Calculated properties

Measurements on GdMnSi (P4/nmm) find a = 4.009, c = 7.183 Å (PbFCl type). According to PBEsol, GdMnSi [P4/nmm, no. 129] has a lattice constant a of 3.905 Å, a lattice constant c of 7.056 Å, a density of 7.418 g/cm³, a mean distance to the nearest neighbour of 2.569 Å, a shortest distance from Si to its first shell of neighbours of 2.395 Å and a longest distance from Si to its first shell of neighbours of 2.395 Å.

According to r2SCAN, LiNbO6W [R3, no. 146] has an electronic permittivity of 5.15, a lowest optical vibration at Γ of 127 cm⁻¹, a highest vibration at Γ, with the longitudinal shift of 985 cm⁻¹ and a mean frequency of the polar vibrations of 168 cm⁻¹.

At the r2SCAN level, Fe6MnV5 [Cmmm, no. 65] shows a field gradient Vzz (Mn) of 0.20 ×10²¹ V/m², a field gradient's asymmetry (Mn) of 0.66, a quadrupole coupling size (Mn) of 1.60 MHz and a highest NQR line (Mn) of 0.446 MHz.

According to LDA, a (11-20) slab of AgAl6Cu2Ni [P3m1, no. 156] (t_film = 8.3 Å) has a work function of 4.59 eV.

At the r2SCAN with HSE06 band edges level, Ru3Ti on amorphous Al2O3 (remark: a learned potential made the glass; doubtful) shows a hole barrier of 4.13 eV.

According to LMBJ, In3P2As [Pmn21] has a hole mass (harmonic mean over directions) of 0.217 m_e.

At the r2SCAN+rVV10 level, BaIn2Te4Th [P2/m, no. 10] shows a mean Bader charge (Ba) of 1.37 e, a mean Bader charge (In) of 0.54 e, a mean Bader charge (Th) of 1.99 e and a mean Bader charge (Te) of -1.11 e.

According to r2SCAN, Nd2PbPd [Pmn2_1, no. 31] has an energy of formation of -0.79 eV/atom.

According to r2SCAN+rVV10, C4H8N2O2S [P-1, no. 2] has a distance to the next valence band of 0.00 eV.

According to r2SCAN, S4Ta2Ti [C2/m, no. 12] has a nearest neighbours (Ta–S) of 2.45 Å and a nearest neighbours (Ti–S) of 2.46 Å.

According to HSE06, C on As's site in HgInAsSe [R3m] has a transition level above valence band (0/-1) of 0.02 eV and a transition level below conduction band (0/-1) of 0.18 eV.

At the r2SCAN level, Al2Ni5Zr [I4/mmm, no. 139] shows a mean Bader charge (Zr) of 1.61 e, a mean Bader charge (Ni) of -1.08 e and a mean Bader charge (Al) of 1.89 e.

At the r2SCAN+U+rVV10 shifted to the HSE06 gap level, Cl6CsMnTm [P312, no. 149] shows a refractive index at long wavelengths of 1.64, an electronic permittivity of 2.70, a refractive index at 589 nm of 1.67, a birefringence at long wavelengths of 0.004, a birefringence at 589 nm of 0.005 and a Abbe number of 43.

According to HSE06, Zr(Y)–H(i) in cubic yttrium oxide [Ia-3, no. 206] has a net spin moment (charge +2) of 0 μB, a net spin moment (charge 0) of 0 μB, a net spin moment (charge -1) of 1 μB and a net spin moment (charge -2) of 0 μB.

At the r2SCAN level, Pd3S2 [R32] shows an energy of formation of -0.28 eV/atom.

At the r2SCAN with HSE06 band edges level, Be(Al) in Al2BeN4Si [I-42m, no. 121] (remark: further charges may be stable) shows a transition level above valence band (0/-1) of 1.42 eV and a transition level below conduction band (0/-1) of 3.27 eV.